At the r2SCAN+rVV10 level, SrHfBi2Sb4 (strontium hafnium bismuth antimonide) (P4/mmm, No. 123) (at 2 GPa) (remark: doubtful: the k-mesh, or the interpolation on it, may be too coarse) shows an electronic DOS g(EF) of 0.688 states/eV per atom.

At the PBE level, tetragonal Ni2BaAs2 (I4/mmm, No. 139) (-1% uniaxial strain along [001]) shows an electronic DOS g(EF) of 0.755 states/eV per atom, a strain energy Es of 0.224 meV atom⁻¹ and a longitudinal stress in uniaxial tension (+) or compression (−) of -0.376 GPa.

According to WC, LiGa2 intermetallic (P6/mmm, No. 191) has an electronic DOS g(EF) of 0.338 states/eV per atom.